Calculations on Y4Zn2S (C2/m) with r²SCAN yield an Y 4d projected DOS at the Fermi level (states/eV per Y atom) of 0.64, a Zn 3d projected DOS at the Fermi level (states/eV per Zn atom) of 0.008 and a S 3p projected DOS at the Fermi level (states/eV per S atom) of 0.036.
With r²SCAN, we obtain for Zn<sub>3</sub>V<sub>2</sub>Y<sub>4</sub>C<sub>3</sub> (C2/c, No. 15) an Y 4d projected DOS at the Fermi level (states/eV per Y atom) of 0.49, a V 3d projected DOS at the Fermi level (states/eV per V atom) of 0.95, a Zn 3d projected DOS at the Fermi level (states/eV per Zn atom) of 0.008 and a C 2p projected DOS at the Fermi level (states/eV per C atom) of 0.084.